compound; space group; system; functional; bulk modulus [GPa]; experiment
gamma2-Mn5Al8; R3m; -; r2SCAN meta-GGA; 87; -
hexagonal MgScGa; #194; -; PET-OMat-S (machine-learned potential); 66; -
CrNi6Zn; P4/mmm; -; r2SCAN meta-GGA; 195; -
tetragonal Ti4ZrC4; #87; -; PET-MAD-S 1.6 (machine-learned potential); 182; -
orthorhombic ZnMnO2; #29; -; r2SCAN+U; 134; -
triclinic PtC4O2N2H10Cl2; #2; -; r2SCAN+rVV10; 15; -
tetragonal SrTiNiAs2; #119; -; r2SCAN meta-GGA; 71; -
Sc2AlB6; Pbam; -; r2SCAN meta-GGA; 197; -
tetragonal Y2ZnGa; #123; -; r2SCAN meta-GGA; 69; -
hexagonal diamond Si; P63/mmc; -; r2SCAN meta-GGA; 97; Si (diamond, Fd-3m): bulk modulus = 99 GPa
tetragonal Ti5Fe3; #123; -; r2SCAN meta-GGA; 161; -
Ca3MgZn8; R3m; -; r2SCAN meta-GGA; 57; -
monoclinic La6Ir2TeSe3; #12; -; r2SCAN+rVV10; 67; -
triclinic La5Mo2O12; #1; -; r2SCAN+U; 136; -
monoclinic Zn8Ga2Al; #12; -; r2SCAN meta-GGA; 72; -
ScTi2N3; P-3m1; -; r2SCAN meta-GGA; 267; -
orthorhombic Ti6NbSb; #38; -; r2SCAN meta-GGA; 114; -
rhombohedral Mg5Nb3O12; #161; -; DFT (PBEsol); 160; -
orthorhombic ordered SrS0.2Se0.8; #71; -; SevenNet-0 (machine-learned potential); 42; -
cubic Ni3Si; #221; -; r2SCANh; 247; -
monoclinic CrBr2Cl; #12; -; r2SCAN+U+rVV10; 21; -
orthorhombic Ca2Au4Al3; #64; -; r2SCAN meta-GGA; 89; -
trigonal CaCu2AgZn2; #164; -; HSE03; 59; -
monoclinic Fe2(SeO4)3; #14; -; r2SCAN+U; 52; -
orthorhombic Te2SeO7; #31; -; r2SCAN+rVV10; 35; -
cubic Pa4Ru7As6; #229; -; r2SCAN meta-GGA; 196; -
BaSr; Cmmm; -; r2SCAN meta-GGA; 10; -
monoclinic Ti3Ta2N4; #12; at 4 GPa; DFT (PBEsol); 301; -
orthorhombic NaCN2H; #57; -; r2SCAN meta-GGA; 31; -
tetragonal CaC4O4; #141; -; r2SCAN+rVV10; 72; -
orthorhombic CoPO4; #33; -; r2SCAN+U; 15; -
tetragonal Sm2Cu2In; #127; -; r2SCAN meta-GGA; 73; -